Computed values

DFT (r2SCAN) run on K2GeH3 (P3m1) finished: contrast of the reflectance between polarisations at 555 nm = 32 points